First-principles data

FeCoN2 in P-4m2 / PBEsol+DMFT / electronic specific-heat coefficient γ: 10.736 mJ/(mol K²)
Y3Pd4 in R-3 / r2SCAN, harmonic, at constant volume / CV(298 K) from r2SCAN harmonic phonons: 170.1 J/(mol K)
Sr2Mg5Au3 in Cmc2_1 / r²SCAN / formation energy relative to the convex hull: 55 meV/atom / energy of cohesion: 2.75 eV per atom / electronic density of states at the Fermi level N(EF): 0.52 per eV per atom / unrenormalized Sommerfeld coefficient γ0: 12.1 mJ/(mol K²) / density: 6.12 g/cm^3 / SOC-corrected formation energy: -0.525 eV per atom
ZrCoAs in F-43m / r²SCAN / molar heat capacity at constant volume at 50 K: 11.4 J/(mol K) / molar heat capacity at constant volume at 100 K: 39.3 J/(mol K) / molar heat capacity at constant volume at 200 K: 62.4 J/(mol K) / molar heat capacity at constant volume at 298 K: 69.0 J/(mol K) / molar heat capacity at constant volume at 600 K: 73.2 J/(mol K) / molar heat capacity at constant volume at 1000 K: 74.4 J/(mol K)
Sr2Pt3O9 in I23 / r²SCAN / formation energy relative to the convex hull: 0.0 meV/atom / energy of cohesion: 4.70 eV per atom / electronic density of states at the Fermi level N(EF): 0.38 per eV per atom / unrenormalized Sommerfeld coefficient γ0: 12.3 mJ/(mol K²) / density: 7.51 g/cm^3 / SOC-corrected formation energy: -1.429 eV per atom
Zr2OsCo in R-3m / PBEsol+DMFT (remark: not the ground state) / electronic specific-heat coefficient γ: 19.164 mJ/(mol K²)
LaRhHg in Cmcm / r²SCAN / formation energy relative to the convex hull: 0.0 meV/atom / energy of cohesion: 3.97 eV per atom / electronic density of states at the Fermi level N(EF): 0.50 per eV per atom / unrenormalized Sommerfeld coefficient γ0: 3.54 mJ/(mol K²) / density: 10.4 g/cm^3 / SOC-corrected formation energy: -0.713 eV per atom
Ni2GaS4 in Fd-3m / PBEsol+DMFT / electronic specific-heat coefficient γ: 20.797 mJ/(mol K²)